compound	symmetry	functional	hyperbolic bandwidth [eV]	mean ε2 over 800–2500 nm (interband only, no Drude term)
MgZn	Cmmm	DFT (r2SCAN)	0.00	66